First-principles data

VFeSb (space group F$\bar{4}$3m) by PET-MAD-S 1.6 (machine-learned potential) → cell volume V 190.1 Å³, number of atoms in the cell 12
LuScO3 (space group P3m1) by PBEsol → cell volume 58.77 Å³, number of atoms in the cell 5
Ga$_5$AlN$_6$ (space group P31m) by PBE → unit cell volume (Z = 1) 138.8 Å³
RbKPb$_2$Sb$_2$ (space group P4mm) by vdW-DF-cx → unit cell volume 238.2 Å³, number of formula units Z 1
Fe$_4$Pd$_5$ (space group I4/mmm) by EAM (force field) → unit cell volume (18 atoms) 242.0 Å³
alpha-trisilicon tetranitride by non-SCC DFTB (tight binding) → unit-cell volume (Z = 4) 291.0 Å³, volume per atom 10.39 Å³
CsHgScI$_6$ (space group C2) by r2SCAN+rVV10 → conventional cell volume (Z = 2) 828.7 Å³
Zr2TaHfN4 (space group P-6m2) by r2SCAN → conventional cell volume 92.20 Å³, number of atoms in the cell 8
ordered LaAs$_{0.5}$Sb$_{0.5}$ (space group P6$_3$/mmc) by r2SCAN+rVV10 → cell volume V 260.6 Å³, number of atoms in the cell 8
Ag2MgGeTe4 (space group I-4) by r2SCAN → unit cell volume 510.7 Å³, number of atoms in the cell 16
NiFe (space group R$\bar{3}$m) by PBE → unit cell volume (hexagonal axes, Z = 3) 68.06 Å³
TlAs$_4$O$_6$F (space group P1) by rev-vdW-DF2 → volume of the unit cell (12 atoms) 217.2 Å³, volume per atom 18.10 Å³
Cu$_8$Pb (space group I4/mmm) by r2SCAN → unit cell volume (Z = 2) 235.3 Å³
Hf$_3$ZrN$_4$ (space group Pm$\bar{3}$m) by PBEsol → cell volume 91.50 Å³, number of formula units Z 1, volume per atom 11.44 Å³
trithallium phosphate (space group P6$_3$) by r2SCAN → volume of the conventional unit cell (Z = 2) 320.3 Å³, volume per atom 20.02 Å³
CaLaRh$_2$ (space group Fm$\bar{3}$m) by WC → conventional cell volume (Z = 4) 332.6 Å³
Co4Ni3 (space group R3) by r2SCAN+rVV10 → cell volume V (hexagonal axes, 21 atoms) 220.7 Å³
CaLa2Se4 (space group P2/m) by r2SCAN+rVV10 → cell volume 219.3 Å³, number of atoms in the cell 7
Cu3Au-type Ni$_3$In by HSE12 → conventional cell volume 51.80 Å³, number of formula units Z 1
K$_3$Fe$_2$F$_7$ (space group I4/mmm) by r2SCAN+U → conventional cell volume (Z = 2) 363.8 Å³
β1-Cu$_3$Al (space group Fm$\bar{3}$m) by r2SCAN → unit cell volume (Z = 4) 193.3 Å³
Sr3Ga2As4 (space group C2/c) by PBEsol → unit cell volume 955.7 Å³, number of formula units Z 4
MgV$_2$O$_4$ (space group Imma) by PET-OMat-S (machine-learned potential) → volume of the conventional unit cell 312.5 Å³, number of formula units Z 4, volume per atom 11.16 Å³
Mg3SnS4 (space group P4/mmm) by r2SCAN → conventional cell volume (8 atoms) 157.3 Å³
ThPd$_2$Si$_2$ (space group I4/mmm) by r2SCAN → unit cell volume (Z = 2) 178.5 Å³, volume per atom 17.85 Å³
MgCd$_3$S$_2$Se$_2$ (space group R3m) by HSEsol → unit-cell volume (hexagonal axes) 487.7 Å³, number of formula units Z 3
TiSi2C3 (space group P3m1) by rVV10 → cell volume 65.43 Å³, number of formula units Z 1
Bi$_2$AlS$_4$Cl (space group P2$_1$/m) by HSE06+D3 → volume of the unit cell (16 atoms) 399.8 Å³, volume per atom 24.99 Å³
RbCsZnO$_2$ (space group I4mm) by PBEsol → unit-cell volume (10 atoms) 244.1 Å³
Sc$_3$Ni$_4$Zn$_2$ (space group C2/m) by HSE06 → cell volume V 267.9 Å³, number of formula units Z 2, volume per atom 14.88 Å³
SrPtPb (space group P213) by PET-OMAD-S (machine-learned potential) → volume of the conventional unit cell 352.5 Å³, number of atoms in the cell 12, volume per atom 29.38 Å³
InAlPSb (space group R3m) by r2SCAN → unit cell volume (hexagonal axes, 24 atoms) 655.4 Å³